Computed values

CsAg2ClF2 (P21/m) / r2SCAN+rVV10 / field gradient Vzz (Cs) -3.27 ×10²¹ V/m² / field gradient's asymmetry (Cs) 0.88 / quadrupole coupling size (Cs) 0.271 MHz / highest NQR line (Cs) 0.053 MHz / field gradient Vzz (Ag) 4.52 ×10²¹ V/m² / field gradient's asymmetry (Ag) 0.74
L10 PtMn, neutral vacant Mn site, μ_Mn at the Mn-rich limit / r²SCAN / unrelaxed formation energy 2.15 eV / change of net moment 4.9 μB
Pt4MgSr (F-43m) / r²SCAN / mean Bader basin volume (Sr) 16.0 Å³ / mean Bader basin volume (Mg) 7.1 Å³ / mean Bader basin volume (Pt) 22.1 Å³
MgLiB3C3 (P6322) / r²SCAN / shear modulus 127 GPa / Young's modulus 304 GPa
HfSiC2 (Pmn21) / PET-MAD-S 1.6 (machine-learned potential) / formation energy -0.3 eV/atom
Sc2TeSe2 (Immm), N replacing Se / r2SCAN+rVV10 with HSE06 band edges / transition level above valence band (0/-1) 0.01 eV / transition level below conduction band (0/-1) 1.33 eV
C14H14Cu2I2N4 (P-1) / r2SCAN+rVV10 / shear modulus 7.4 GPa / Young's modulus 19.3 GPa / Poisson ratio 0.30 / density 2.52 g/cm³ / hydrostatic bulk modulus 15.7 GPa / universal anisotropy index 2.4
AlSc4Y3N8 (P2), neutral vacant N site (next to 1 Al, 2 Sc and 3 Y), supercell of 32 atoms / HSE / calculated widest gap near the Fermi level 0.488 eV / calculated gap between filled and empty levels 0.000 eV
SnInMoNb5 (Pmm2) / r²SCAN / density 9.02 g/cm³ / energy above competing phases 56 meV/atom / cohesive energy 5.55 eV/atom / states at Fermi level 1.17 per eV per atom
C7H3F2As (P21/m), pressure: 4 GPa / TASK (remark: doubtful) / hole mass (harmonic mean over directions) 1.950 m_e
Y4Zn3In (R-3m) / r²SCAN / bulk modulus 64 GPa
Zr5TaRu8Ga2 (P2/m), +2.4% biaxial strain in the (100) plane / SevenNet-l3i5 (machine-learned potential) / volume 17 Å³/atom
Ag3PtY4 (P4/mmm) / r²SCAN / states at the Fermi level 0.62 per eV per atom
C12H10O16Tb2 (P-1) / r2SCAN+rVV10 / shear modulus 23.2 GPa / Young's modulus 59.9 GPa / Poisson ratio 0.29 / density 3.07 g/cm³ / hydrostatic bulk modulus 36.4 GPa / universal anisotropy index 4.5
IrKSe2 (R-3m) / WC / mean electron effective mass 0.30 m_e
C6H12MgO14P2 (P-1) / r2SCAN+rVV10 / field gradient Vzz (Mg) 1.03 ×10²¹ V/m² / field gradient's asymmetry (Mg) 0.47 / quadrupole coupling size (Mg) 4.95 MHz / highest NQR line (Mg) 1.43 MHz / field gradient Vzz (P) -5.52 ×10²¹ V/m² / field gradient's asymmetry (P) 0.89
Sc2Gd2Ge2O (I4/mmm) / r²SCAN / nearest neighbours (Sc–O) 2.12 Å / nearest neighbours (Gd–O) 2.76 Å / nearest neighbours (Sc–Ge) 2.91 Å
monoclinic BiO2 (100) grown on orthorhombic InGaN2 (010) [wurtzite (10-10)] / r2SCAN+rVV10 / work of separation 1.06 J/m² / shortest distance across 2.18 Å / interface dipole -0.94 eV
Sn2PdBa (R-3m) / r²SCAN / reflectance (450 nm) 40 % / reflectance (550 nm) 41 % / reflectance (633 nm) 43 % / reflectance (650 nm) 44 %
Sc3CoNi (Pmmn) / r²SCAN / states at the Fermi level 0.29 per eV per atom
Tl4HgPu3O12 (Im-3m) / r²SCAN / net magnetic moment 0.3 μB/atom
MgLi2GeO4 (Pmn21), evaluated at temperature T = 300 K / r²SCAN / median speed (heat carriers along the best direction) 2.9 km/s / median lifetime (heat carriers along the best direction) 14 ps
CuAuLa2 (Fm-3m) / r2SCAN+SOC / formation energy -0.5 eV/atom
PbRh2As (Pmc21), constrained to the Rh2GeAs lattice / TM / calculated band gap 0.0 eV